Sr4Sb2S (Cmce); r2SCAN+rVV10; electron effective mass m_n* (density of states) 0.47 m_0; conduction-band effective DOS at room temperature 8e+18 cm^-3; CB1–CB2 separation 0.08 eV; m_h 1.1 m_0; m_h* (DOS) 1.2 m_0; N_v at room temperature 3.3e+19 cm^-3